With r2SCAN+D3(BJ), we obtain for ZnAl2GeO6 (P-3m1) (remark: doubtful; without LO-TO splitting) a highest zone-center phonon of 964 cm⁻¹.
With revPBE+D3, we obtain for chalcopyrite LiInTe2 (I-42d) a volume of 31.3 Å³ per atom.